crystal & space group & method & −ε1/ε2 at 633 nm & percentage of solar radiation absorbed by an opaque slab [%] & width of the hyperbolic frequency range [eV] & average interband contribution to Im(ε) in the 800–2500 nm range \\
\hline
AgSbSe2 & Cm & r2SCAN+rVV10 & 0.37 & 46 & 0.19 & 32 \\